First-principles data

## hexagonal Ti3Ir2CoAl3 [P-62m]
DFT-PBEsol results
min. optical phonon freq. at Γ (imag. as negative): 93.26 1/cm

## orthorhombic CaZr2SeO8 [Cmmm]
DFT-r2SCAN results
min. optical phonon freq. at Γ (imag. as negative): 92.41 1/cm

## rhombohedral ordered Mg0.4Cd0.6S0.6Se0.4 [R3m]
DFT-r2SCAN results
min. optical phonon freq. at Γ (imag. as negative): 26.95 1/cm

## orthorhombic ordered Cd0.8Zn0.2S0.8Te0.2 [Imm2]
DFT-r2SCAN results
min. optical phonon freq. at Γ (imag. as negative): 29.27 1/cm

## cubic HfNb3CN3 [Pm-3m]
DFT (LDA) results
min. optical phonon freq. at Γ (imag. as negative): 132.1 1/cm

## AlB2-type VB2 [P6/mmm]
DFT-HSE06 results
min. optical phonon freq. at Γ (imag. as negative): 494.0 1/cm

## zinc-blende InSb [F-43m], +2.4% uniaxial strain along [110]
GAM results
min. optical phonon freq. at Γ (imag. as negative): 148.5 1/cm

## monoclinic Na2SrI4 [C2/m]
PET-OMat-S+D3(BJ) (machine-learned potential) results
min. optical phonon freq. at Γ (imag. as negative): 29.46 1/cm

## orthorhombic ordered In0.5Al0.5As0.5Sb0.5 [Pmm2], -1.2% [010] uniaxial strain
MACE-MPA-0 (machine-learned potential) results
min. optical phonon freq. at Γ (imag. as negative): 37.67 1/cm

## tetragonal LuBiV2O8 [I-4]
PET-OMat-S (machine-learned potential) results
min. optical phonon freq. at Γ (imag. as negative): 86.59 1/cm

## tetragonal Ba2CaLaSb2 [P-4m2], with the lattice vectors of Ba2CaScSb2
PET-MAD-S 1.6 (machine-learned potential) results
min. optical phonon freq. at Γ (imag. as negative): 56.37 1/cm

## orthorhombic Hf2TiN [Cmmm]
PET-MAD-S 1.6 (machine-learned potential) results
min. optical phonon freq. at Γ (imag. as negative): 115.2 1/cm

## SbSeI [P3m1]
rev-vdW-DF2 results
min. optical phonon freq. at Γ (imag. as negative): 71.21 1/cm
mean phonon thermal conductivity κ_ph at a temperature of 300 K: 2.226 W/mK
κ_L perpendicular to c at room temperature: 2.924 W/mK
isotopically pure lattice thermal conductivity κ_pure at room temperature, averaged over x, y and z: 2.235 W/mK

## tetragonal LiAgScAlS4 [I-4]
DFT-PBEsol results
min. optical phonon freq. at Γ (imag. as negative): 55.60 1/cm
orientationally averaged electronic relative permittivity ε_r,∞: 5.670
long-wavelength refractive index n_∞ averaged over polarisation directions: 2.381
refractive index difference n_e − n_o: 0.011

## rhombohedral LaInSe2 [R-3m]
DFT-PBEsol results
min. optical phonon freq. at Γ (imag. as negative): 49.63 1/cm
orientationally averaged electronic relative permittivity ε_r,∞: 9.263
mean phonon thermal conductivity κ_ph at a temperature of 300 K: 0.939 W/mK
κ_L perpendicular to c at room temperature: 1.045 W/mK
lattice thermal conductivity in the c direction at room temperature: 0.725 W/mK
isotopically pure lattice thermal conductivity κ_pure at room temperature, averaged over x, y and z: 0.943 W/mK

## monoclinic Ca3Zn2P4 [C2/m]
PET-MAD-S 1.6 (machine-learned potential) results
min. optical phonon freq. at Γ (imag. as negative): 104.6 1/cm

## AgPS [Pnma], at 4.5 GPa
DFT-PBEsol results
min. optical phonon freq. at Γ (imag. as negative): -52.22 1/cm

## trigonal HgZn5S5Se [P3m1]
PET-MAD-S 1.6 (machine-learned potential) results
min. optical phonon freq. at Γ (imag. as negative): 25.65 1/cm
mean phonon thermal conductivity κ_ph at a temperature of 300 K: 3.246 W/mK
κ_L perpendicular to c at room temperature: 4.173 W/mK
lattice thermal conductivity in the c direction at room temperature: 1.393 W/mK
isotopically pure lattice thermal conductivity κ_pure at room temperature, averaged over x, y and z: 3.354 W/mK

## tetragonal ZrTa3Si4Te4 [I4mm]
r2SCAN+D3(BJ) results
min. optical phonon freq. at Γ (imag. as negative): 71.99 1/cm

## tetragonal Pd2CuAu [P4/mmm]
DFT-PBEsol results
min. optical phonon freq. at Γ (imag. as negative): 92.36 1/cm

## orthorhombic TaSi2 (tantalum disilicide) [Cmcm]
DFT-HSE06 results
min. optical phonon freq. at Γ (imag. as negative): 70.77 1/cm

## cubic ZrAgCuSn [F-43m]
DFT-PBEsol results
min. optical phonon freq. at Γ (imag. as negative): 109.9 1/cm

## tetragonal BeGaAlSe4 [I-4], biaxially strained by +1.6% in the (001) plane, cell otherwise fixed
DFT-PBEsol results
min. optical phonon freq. at Γ (imag. as negative): 90.64 1/cm

## stannite Cu2CdSnS4 [I-42m]
PET-MAD-S 1.6 (machine-learned potential) results
min. optical phonon freq. at Γ (imag. as negative): 62.55 1/cm